Computed values

Task: estimate the r²SCAN result for Cs4BaSr3Sb3AsO12 (R3).
Answer: theoretical energy band gap 3.63 eV

Task: estimate the r²SCAN + spin-orbit coupling result for Fe8GaGe2 (Immm).
Answer: spin magnetization μ₀M 1.66 T

Task: estimate the r²SCAN result for ordered Ti2Si0.5Sn0.5 (#12).
Answer: near-Fermi-level density of states (DOS, window half-width ≈ 0.2 eV) 0.757 states/eV per atom, intraband plasma frequency ω_p (isotropic average) 2.979 eV and directionally averaged resistivity–mean free path product 17.23 10⁻¹⁶ Ω m²

Q: What does PBEsol on HSE06 bands + spin-orbit coupling give for Al3P2As (I-4m2)?
A: The basal-plane μ_p at 300 K is 165.5 cm² V⁻¹ s⁻¹, the μ_h along c at 300 K is 135.3 cm² V⁻¹ s⁻¹, the average hole mobility in the strained plane at 300 K is 165.5 cm² V⁻¹ s⁻¹ and the μ_h (300 K, perpendicular to the strained plane) is 135.3 cm² V⁻¹ s⁻¹.